Calculated properties

- potassium beryllium phosphide KBeP (space group P4/nmm, No. 129): DFT-HSE06 computed smallest direct gap 1.84 eV, theoretical density 2.19 g/cm^3, energy above the convex hull of competing phases 83 meV per atom
- Na8SO3 (space group Pm-3m, No. 221): DFT-PBE bulk elastic modulus 39 GPa